First-principles data

## NbReGe2Si2 [Cm]
MACE-MPA-0 (machine-learned potential) results
conventional cell volume (Z = 2): 173.9 Å³

## trigonal MnBi₂O₆ [P3̄1m]
PET-OMat-S (machine-learned potential) results
conventional cell volume (9 atoms): 125.9 Å³
volume per atom: 13.99 Å³

## cubic Ni₇Pt [Fm3̄m]
EAM (force field) results
conventional cell volume: 355.0 Å³
number of formula units Z: 4

## hexagonal Co₂ZnGe [P6̄m2]
DFT (r2SCAN) results
conventional cell volume: 49.40 Å³
number of formula units Z: 1

## monoclinic KMo₂O₂Cl₇ [C2/c]
r2SCAN+U+rVV10 results
conventional cell volume: 1196 Å³
number of formula units Z: 4

## tetragonal MnFe₂Co [I4/mmm]
HISS results
remark: doubtful: it relaxed to a cell whose proportions differ from the given one's by over 8%
conventional cell volume (Z = 2): 109.5 Å³

## rhombohedral ordered W₀.₂₅Mo₀.₇₅ [R3̄m]
DFT (r2SCAN) results
conventional cell volume (hexagonal axes): 188.6 Å³
number of atoms in the cell: 12

## rhombohedral AgInO₃ [R3m]
DFT-PBE results
conventional cell volume (hexagonal axes, Z = 3): 205.7 Å³
volume per atom: 13.72 Å³